Calculated properties

With r2SCAN, we obtain for CdHg2SSe2 in Imm2 a conventional cell volume (12 atoms) of 338.6 Å³ and a volume per atom of 28.21 Å³.

Calculations on Rb3S4Sb in Pnma with r2SCAN+rVV10 yield a unit-cell volume (Z = 4) of 1025 Å³.

With r2SCAN+rVV10, we obtain for Bi2RuO5 in P1 a unit cell volume of 882.6 Å³, a number of atoms in the cell of 64 and a volume per atom of 13.79 Å³.

With PBEsol, we obtain for Au2BaO2 in I41/amd a volume of the unit cell of 370.6 Å³ and a number of atoms in the cell of 20.